Task: estimate the DFT (r2SCAN) result for CrFe12Ge3 (chromium iron germanide) (No. 221).
Answer: energy of formation 0.03 eV/atom

Task: estimate the rVV10 result for MnPtSe4 (manganese platinum selenide) (No. 2).
Answer: energy of formation -0.37 eV/atom

Q: What does HSE06 + spin-orbit coupling give for BeSnP2 (I-42d)?
A: The undoped conductivity over relaxation time (a, 900 K) is 0.00053 ×10¹⁸ per Ω m s and the undoped conductivity over relaxation time (c, 900 K) is 0.00024 ×10¹⁸ per Ω m s.

Q: What does r2SCAN + spin-orbit coupling give for holes in Ba3In2O5F2 (I4/mmm)?
A: The highest power factor over relaxation time (300 K) is 10 ×10¹⁰ W/(m K² s), the highest power factor over relaxation time (600 K) is 19 ×10¹⁰ W/(m K² s) and the highest power factor over relaxation time (900 K) is 27 ×10¹⁰ W/(m K² s).

Task: estimate the r2SCAN + spin-orbit coupling result for electrons in BaSe2S (P-421m).
Answer: Seebeck coefficient at 300 K (doping 1e+18 per cm³) -472 μV/K, Seebeck coefficient at 300 K (doping 1e+19 per cm³) -278 μV/K, Seebeck coefficient at 300 K (doping 1e+20 per cm³) -111 μV/K and Seebeck coefficient at 300 K (doping 1e+21 per cm³) -47 μV/K

Task: estimate the r2SCAN+rVV10 shifted to the HSE06 gap result for LiPaBr4 (lithium protactinium bromide) (No. 12).
Answer: refractive index at long wavelengths 2.23, electronic permittivity 4.98, birefringence at long wavelengths 0.652, birefringence at 589 nm 1.098 and onset of direct absorption at 1 per μm 0.92 eV

Q: What does DFT (r2SCAN) give for intermetallic Sc5Pd6Ag (No. 71)?
A: The nearest neighbours (Sc–Pd) is 2.75 Å and the nearest neighbours (Pd–Ag) is 2.94 Å.

Task: estimate the DFT (r2SCAN) result for intermetallic VIrPd2 (No. 40).
Answer: energy of formation -0.28 eV/atom

Q: What does DFT (r2SCAN) give for Sr6ZnNb2O12 (C2/m) (remark: has imaginary modes; without LO-TO splitting)?
A: The top optical phonon is 847 cm-1.

Q: What does DFT (r2SCAN) give for La5MgIn6 (Immm)?
A: The interband ε2 (0.5 eV) is 51, the interband ε2 (0.75 eV) is 48, the interband ε2 (1 eV) is 43, the interband ε2 (1.25 eV) is 35, the interband ε2 (1.5 eV) is 31 and the interband ε2 (2 eV) is 27.

Q: What does rVV10 give for Ag2ZrCl6 (silver zirconium chloride) (No. 148) (+1% biaxial strain in the (0001) plane) (remark: without LO-TO splitting)?
A: The top optical phonon is 311 cm-1.

Q: What does DFT (r2SCAN) give for intermetallic Zr6RhPt (No. 139)?
A: The plasma frequency is 4.12 eV, the rms Fermi velocity is 4.18 ×10⁵ m/s, the resistivity times mean free path is 12.8 ×10⁻¹⁶ Ω m², the lowest plasma frequency is 3.69 eV, the highest plasma frequency is 4.31 eV and the resistivity times mean free path along best axis is 11.8 ×10⁻¹⁶ Ω m².

Q: What does r2SCAN+rVV10 with HSE06 band edges give for Te vacancy in Mg2TeSe (P3m1) (in the growth that favours it most) (remark: further charges may be stable)?
A: The formation energy with Fermi level in mid gap is 1.36 eV.

Q: What does r2SCAN+rVV10 give for Cs6AlSb3 (P21/m)?
A: The mean Bader basin volume (Cs) is 40.1 Å³, the mean Bader basin volume (Al) is 15.8 Å³ and the mean Bader basin volume (Sb) is 59.7 Å³.

Task: estimate the r2SCAN+rVV10 result for intermetallic Ba2Sr2AuBi2 (No. 166).
Answer: density 6.60 g/cm³, energy above competing phases 78 meV/atom, cohesive energy 3.45 eV/atom and states at Fermi level 0.72 per eV per atom

Q: What does DFT (r2SCAN) give for nickel-silicon glass (64 at.% Ni and 36 at.% Si) (remark: a learned potential made the glass; some cells are partly ordered; this method failed its lab check)?
A: The total thermal conductivity (100 K) is 2.05 W/(m K), the total thermal conductivity (150 K) is 2.92 W/(m K), the total thermal conductivity (200 K) is 3.71 W/(m K), the total thermal conductivity (250 K) is 4.49 W/(m K), the total thermal conductivity (400 K) is 6.84 W/(m K) and the total thermal conductivity (500 K) is 8.44 W/(m K).